Computed values

Be4WO7 [No. 186] | DFT (r2SCAN) | net magnetic moment 0.00 μB per formula unit
PbNb5Se8 [No. 12] | DFT (r2SCAN) (remark: the magnetic order is undecided) | net magnetic moment 0.3 μB per formula unit
Sr2Sn [Pnma] | r²SCAN+rVV10 | net magnetic moment 0.00 μB per formula unit
ZnCoSi2O6 [No. 15] | r²SCAN+U | net magnetic moment 0.00 μB per formula unit
NdCu2In [Fm-3m] | DFT (r2SCAN) (remark: 4f moments left out) | net magnetic moment 0.00 μB per formula unit
BeAlB [No. 216] | r²SCAN+rVV10 | net magnetic moment 0.00 μB per formula unit
MnFePtNi9 [No. 38] | DFT (PBE) (remark: another spin order may be lower) | net magnetic moment 11.54 μB per formula unit
Ti3ZnGa6Al2 [P4/mmm] | DFT (r2SCAN) | net magnetic moment 0.00 μB per formula unit